Calculated properties

Compound	Symmetry	Case	Functional	Remark	Formation energy [eV atom⁻¹]
VCrPt4	Pmmm	-	AM05	doubtful: it includes the strain energy of another functional's geometry	-0.36
SnGaSr	P63/mmc, hexagonal	-	rev-vdW-DF2	-	-0.60
MnTiHfCa3O9	P3m1, trigonal	-	DFT (PBEsol)	-	-2.99
LiMg2Pt5	I4/mmm	-	DFT (r2SCAN)	-	-0.71
Al3MgO	Pm-3m, cubic	-	TM	-	-0.27
CsSrI3	Cmcm	-	DFT (r2SCAN)	-	-1.92
Tl4IrO4	C2/m	-	vdW-DF-C09	doubtful: it includes the strain energy of another functional's geometry	-0.68
AlGa6Ag3	P-3m1, trigonal	-	DFT (r2SCAN)	-	0.06
IrAgCsF6	C2, monoclinic	-	DFT (r2SCAN)	-	-1.94
NiIrGe	P4/nmm, tetragonal	-	DFT (r2SCAN)	-	-0.14
Zr3Ti2TaN6	C2/m	-	r2SCAN+SOC	doubtful: it includes the strain energy of another functional's geometry	-1.77
B28C3	P1, triclinic	-	DFT (r2SCAN)	-	-0.04
HfInPSe6	P21/m, monoclinic	spin polarisation off	r2SCAN+rVV10	-	-0.72
C15 Pt2Ce	-	-	RPBE	-	-1.02
Pu2CuTlO8	Cmmm, orthorhombic	-	DFT (r2SCAN)	-	-1.99
BeZnP4	P212121	-	r2SCANh	-	-0.35
Ga4Au3PdY2	P-4m2, tetragonal	-	DFT (r2SCAN)	-	-0.72
PbAgLiF6	P312, trigonal	-	DFT (PBEsol)	-	-1.88
Ni2AgCu3Al2	R3m	-	DFT (r2SCAN)	-	-0.19
ordered Hf0.5Zr0.5Ag5	I4/mmm, tetragonal	-	hybrid DFT (HSE06)	-	0.04
NiTcSi2	P4/nmm, tetragonal	-	DFT (r2SCAN)	-	-0.47
CsCdBiBr6	P312	-	SOGGA	-	-1.16
MgCa3Te4	Cmmm, orthorhombic	-	DFT (r2SCAN)	-	-1.67
Ru6Nb2Ta3Hf	P4mm, tetragonal	-	hybrid DFT (HSE06)	-	-0.52
Ga2AuPd8	C2/m, monoclinic	-	DFT (r2SCAN)	-	-0.38
CuAgB2S4	I-4	-	DFT (PBEsol)	-	-0.33
Na2LuF6	P1	-	DFT (r2SCAN)	-	-3.25
Sn2Ru2La	I4/mmm, tetragonal	-	DFT (r2SCAN)	-	-0.41
IrNi4Zr	F-43m, cubic	-	DFT (r2SCAN)	-	-0.39
Ca2HFCl2	P-4m2, tetragonal	-	optPBE-vdW	-	-2.57
AuCsS2	Cmcm, orthorhombic	-	DFT-LDA	doubtful: it includes the strain energy of another functional's geometry	-0.64
Ni4LaB4	P42/n, tetragonal	-	DFT (r2SCAN)	-	-0.40